DFT results

V2P5O16 (space group P2/c), (011) surface, ending in O over O (out of PO), O, P (out of PO) and PO | DFT (r2SCAN) | E_vac − E_F: 7.3 eV
HfNi2Ga (space group Fm-3m), (110) surface, 8.5 Å film | r²SCAN+rVV10 | E_vac − E_F: 4.2 eV
HfTe(001) surface (space group No. 129) | r²SCAN+rVV10 | E_vac − E_F: 3.5 eV
Re2N (space group P63/mmc), (0001) surface, ending in half a plane of N over Re | DFT (r2SCAN) | E_vac − E_F: 5.8 eV
VMn2Al5(100) surface (space group No. 139), 9.5 Å thin film | DFT (r2SCAN) (remark: doubtful) | E_vac − E_F: 4.5 eV
YRh5(0001) surface (space group No. 191), terminated by YRh2 over 3 Rh | DFT (r2SCAN) | E_vac − E_F: 4.2 eV
Rh4Co(11-20) surface (space group No. 166), 5.3 Å thin film | r²SCAN+rVV10 | E_vac − E_F: 4.6 eV
V2W5, (001) slab, thickness ≈ 14 Å, indexed as {310} in the underlying cubic cell, Ta substituted for the outermost W | SCAN+rVV10 | E_vac − E_F: 3.8 eV
Y2BiO5(321) surface (space group No. 14), terminated by 3 O (out of Y2O10) over YBi, Y2O7 (out of Y2O10) and YBi | DFT (r2SCAN) | E_vac − E_F: 5.4 eV
NbPtGe(100) surface (space group No. 62), terminated by Nb over Pt | DFT (r2SCAN) | E_vac − E_F: 3.8 eV
NiCu3 (space group Pmmm), (010) surface, ending in NiCu over 2 Cu | DFT (r2SCAN) | E_vac − E_F: 4.8 eV
CeAlSi2 (space group P-3m1), (10-11) surface | DFT (r2SCAN) | E_vac − E_F: 3.7 eV
WMoFeB2(001) surface (space group No. 44), terminated by Mo over W | DFT (r2SCAN) | E_vac − E_F: 4.7 eV
La8Ge3Se5(10-11) surface (space group No. 166), terminated by half a plane of La over Ge2Se2 | r²SCAN+rVV10 | E_vac − E_F: 1.7 eV
Ti3CO(110) surface (space group No. 15) | DFT (r2SCAN) | E_vac − E_F: 3.0 eV
AgMnS2(001) surface (space group No. 12), terminated by S over Mn | DFT (r2SCAN) | E_vac − E_F: 6.1 eV